formula, symmetry, system, functional, remark, surface energy γ [J/m2]
Zr3CuBe5, P-62m, (11-21) surface, r²SCAN, -, 1.89
monoclinic K2MnP2S6, No. 14, "(011) facet, top layer KS2, then K", r2SCAN+rVV10, -, 0.19
rhombohedral thallium arsenic selenide, No. 160, (10-11) facet, r2SCAN+rVV10, -, 0.26
La3SnSb2, Immm, "(100) surface, 9.0 Å film", AM05, -, 0.96
monoclinic Ge2Ru, No. 12, (111) facet, r²SCAN, -, 1.35
tetragonal Al2Fe2Mn6Nb2TaZr2, No. 82, (101) facet, r²SCAN, -, 2.22
orthorhombic CsGaLuO4Rb, No. 29, (012) facet, r²SCAN, -, 0.80
HfTiN, P3m1, (0001) surface, r²SCAN, -, 2.27
tetragonal C4TaZr4, No. 87, "(100) facet, 10.9 Å thick layer", GGA-PBEsol, -, 2.49
orthorhombic B2Fe5, No. 65, "(100) facet, 4.3 Å thick layer", r²SCAN, -, 3.00
orthorhombic Ge6Ni4Sc5, No. 71, "(011) facet, spin polarisation off", r2SCAN+rVV10, -, 1.56
rhombohedral Mg2Pt3Sc2, No. 166, "(11-20) facet, 9.1 Å thick layer", LDA, doubtful: it includes the strain energy of another functional's geometry, 1.60
monoclinic Au3Pd2Sn2, No. 12, "(100) facet, 4.6 Å thick layer", r2SCAN+SOC, doubtful: it includes the strain energy of another functional's geometry, 1.07
Mg4GaAl3Cr4S16, P2/m, (011) surface, r²SCAN, -, 1.21
tetragonal InPt2Sc2, No. 127, "(100) facet, top layer a half-occupied layer of In, then Pt", r²SCAN, -, 1.46
monoclinic CdCu2GeS3Te, No. 8, (001) facet, r2SCAN+rVV10, -, 0.47
orthorhombic C2NaNdO6, No. 26, (120) facet, r2SCAN+rVV10, -, 0.91
tetragonal AlTi2Zn, No. 123, (001) facet, r²SCAN, -, 2.24
monoclinic HfNaScSe4, No. 11, (001) facet, r²SCAN, may be polar, 0.56
tetragonal CuMg2Sc2, No. 139, "(110) facet, 4.6 Å thick layer", GGA-PBEsol, -, 1.11
Mn3B4, Immm, "(001) surface, ending in Mn over B", r²SCAN, -, 2.35
hexagonal CMn2Zn, No. 194, (10-11) facet, r²SCAN, -, 1.66
hexagonal CFeMn, No. 186, "(20-21) facet, spin polarisation off", GGA-PBEsol, -, 3.40
Co4Pt, I4/m, (231) surface, r²SCAN, -, 2.21